DFT results

| Crystal | Space group | Functional | Result |
|---|---|---|---|
| orthorhombic AuAgO₂ | Pmmm | PBEsol | unit cell volume (4 atoms) 58.97 Å³ |
| monoclinic Al₂InS₃ | C2/m | PET-OMat-S+D3(BJ) (machine-learned potential) | cell volume V (24 atoms) 559.2 Å³ |
| rhombohedral PtPb₃S₇Te | R3m | r2SCAN | volume of the unit cell (hexagonal axes, Z = 3) 967.2 Å³; volume per atom 26.87 Å³ |
| hexagonal Ta₃C₂S | P6₃/mmc | r2SCAN | unit cell volume 150.3 Å³; number of atoms in the cell 12 |
| orthorhombic WHfSi | Ima2 | revTPSS | conventional cell volume 192.1 Å³; number of formula units Z 4; volume per atom 16.01 Å³ |
| orthorhombic Ga₃AuO₆ | Pmc2₁ | r2SCAN | cell volume V 265.6 Å³; number of atoms in the cell 20 |
| orthorhombic CoMn₃ | Pmmn | PBEsol | conventional cell volume 81.15 Å³; number of atoms in the cell 8 |
| GaVO4 | C2/m | HSE12 | conventional cell volume (Z = 4) 269.8 Å³ |
| Li8SO3 | Pm-3m | optB88-vdW | unit cell volume 123.1 Å³; number of formula units Z 1 |
| monoclinic GaLiSi₂O₆ | C2/c | HSE06 | volume of the conventional unit cell (Z = 4) 408.8 Å³ |
| VWSe3Te | P3m1 | r2SCAN+D3(BJ)-ATM | volume of the conventional unit cell (Z = 1) 131.5 Å³; volume per atom 21.92 Å³ |
| rhombohedral BiLa₂Te | R3̄m | r2SCAN+rVV10 | volume of the conventional unit cell (hexagonal axes) 420.7 Å³; number of formula units Z 3 |